Simulation summary

Task: estimate the DFT (r2SCAN) result for YRhGaAl$_4$ (No. 123).
Answer: imaginary part of the interband dielectric function at 3 eV 17 and imaginary part of the interband dielectric function at 5 eV 11

Q: What does DFT (LDA) give for Ag2Mo2O7 (P-1)?
A: The formation energy per atom is -1.67 eV/atom.

Task: estimate the DFT (r2SCAN) result for LiTaO$_2$ (No. 194).
Answer: zz component of the Li electric-field-gradient tensor in its principal axis system 0.032 ×10²¹ V/m², lithium electric field gradient (EFG) asymmetry parameter 0.00, Li quadrupolar coupling constant C$_Q$ (absolute value) 0.031 MHz, highest pure quadrupole resonance frequency of lithium 0.016 MHz, zz component of the Ta electric-field-gradient tensor in its principal axis system 14.8 ×10²¹ V/m² and tantalum electric field gradient (EFG) asymmetry parameter 0.00

Q: What does r2SCAN+rVV10 give for AsP (No. 11)?
A: The As 4s partial density of states at the Fermi level per eV per As atom is 0.009, the As 4p partial density of states at the Fermi level per eV per As atom is 0.049 and the P 3p partial density of states at the Fermi level per eV per P atom is 0.044.

Task: estimate the hybrid DFT (HSE06) result for Sc2SiSe (R-3m) (remark: doubtful: it includes the strain energy of another functional's geometry).
Answer: formation energy per atom -1.32 eV/atom

Q: What does r2SCAN+rVV10 give for Sn2Te5 (C2/m)?
A: The elastic modulus c$_{46}$ is -6.9 GPa.

Q: What does DFT (r2SCAN) give for Ca$_2$Pd$_6$Be (No. 225)?
A: The B$_0$ is 113 GPa.

Q: What does DFT (LDA) give for SnSiS2Se2 (P-1)?
A: The DOS within ~0.4 eV of E$_F$ is 0.134 states/eV per atom.

Q: What does r2SCANh give for Cs$_7$In$_5$Si$_6$O$_{22}$ (No. 6)?
A: The computed bandgap is 2.97 eV.

Measurements on Sb (R-3m) find a density of 6.62 g/cm³ (as-cast).
Q: What does DFT-PBEsol give for Sb (Cmmm)?
A: The ρ is 7.038 g/cm³, the mean nearest-neighbour distance is 3.041 Å, the unit-cell parameter a is 4.337 Å, the unit cell dimension b is 4.356 Å, the lattice parameter c is 3.041 Å and the Sb-site bond length averaged over the 6 nearest neighbours is 3.063 Å.

Q: What does DFT (LDA) give for TiMoPtNi (No. 47)?
A: The DOS within ~0.2 eV of E$_F$ is 0.780 states/eV per atom and the average Fermi velocity is 3.993 10⁵ m/s.

Task: estimate the DFT (r2SCAN) result for Rh$_2$MnGa (No. 225).
Answer: B$_0$ 199 GPa